First-principles data

Cs2Na(BF4)F2 [Pc, no. 7] was studied in DFT-r2SCAN, where its shear modulus G equals 14.2 GPa and its Young's modulus equals 36 GPa.

ScMgHg2 [Fm-3m, no. 225] was studied in DFT-r2SCAN, where its shear modulus G equals 32 GPa and its Young's modulus equals 84 GPa.

TiNiGa [P-62m] was studied in DFT-r2SCAN, where its shear modulus G equals 51 GPa and its Young's modulus equals 138 GPa.

Sr2TeCl2 [P-3m1, no. 164] was studied in DFT-r2SCAN, where its shear modulus G equals 18 GPa and its Young's modulus equals 45 GPa.